tetragonal NbZr₂HfN (space group P4/mmm, tetragonal) by r2SCAN meta-GGA → density of states at the Fermi level 0.56 per eV per atom